| Crystal | Symmetry | Method | Result |
|---|---|---|---|
| VTlK2Se4 | #121 | r²SCAN with spin–orbit coupling | valence-band split-off energy 0.17 eV; hole-band spin splitting 0.00 meV; k-linear spin-splitting coefficient of the valence band 0.06 eV Å; spin-orbit-induced spin splitting in the conduction band 0.00 meV |
| TlLiI4 | #82 | r²SCAN with spin–orbit coupling | valence-band split-off energy 0.89 eV; hole-band spin splitting 0.00 meV; k-linear spin-splitting coefficient of the valence band 0.09 eV Å; spin-orbit-induced spin splitting in the conduction band 13 meV; k-linear conduction-band spin-splitting coefficient 0.23 eV Å |